r²SCAN gives Ir₂Zn (space group C2/m) an electronic density of states at the Fermi level N(E_F) of 0.76 per eV per atom. r²SCAN gives Ca₂PtIn₆ (space group P3̄m1) an electronic density of states at the Fermi level N(E_F) of 0.43 per eV per atom. r²SCAN predicts that WCoNi₂ (space group Cmcm) has an electronic density of states at the Fermi level N(E_F) of 0.46 per eV per atom. r²SCAN predicts that Y4Ir7Sn6 (space group Im-3m) has an electronic density of states at the Fermi level N(E_F) of 0.33 per eV per atom. r²SCAN predicts that YZr₂Ga₂ (space group P4/mbm) has an electronic density of states at the Fermi level N(E_F) of 0.79 per eV per atom. r²SCAN gives HfPdAl₂ (space group P4/mmm) an electronic density of states at the Fermi level N(E_F) of 0.27 per eV per atom. r²SCAN predicts that Ti₂PdSb (space group P4/mmm) has an electronic density of states at the Fermi level N(E_F) of 0.38 per eV per atom. r²SCAN predicts that HfPd₄Al₅ (space group P4/mmm) has an electronic density of states at the Fermi level N(E_F) of 0.35 per eV per atom. r²SCAN gives TiFe₃ (space group Fm3̄m) an electronic density of states at the Fermi level N(E_F) of 0.66 per eV per atom. r²SCAN gives PtZnGa (space group Cm) an electronic density of states at the Fermi level N(E_F) of 0.35 per eV per atom. r²SCAN gives Sc₆PtP₂Se₃ (space group C2/m) an electronic density of states at the Fermi level N(E_F) of 0.51 per eV per atom. r²SCAN predicts that Ca₂Cu₂Si₃ (space group Cmcm) has an electronic density of states at the Fermi level N(E_F) of 0.28 per eV per atom. r²SCAN gives Sr₃AlSn₂ (space group Pnma) an electronic density of states at the Fermi level N(E_F) of 0.19 per eV per atom.